DFT results

r2SCAN+rVV10 predicts that orthorhombic NiSi [Pnma] has a volume of the conventional unit cell of 94.52 Å³, a number of atoms in the cell of 8 and a volume per atom of 11.81 Å³. r²SCAN gives Zn3NiMg2 [R-3m] a volume of the conventional unit cell (hexagonal axes, 18 atoms) of 269.0 Å³.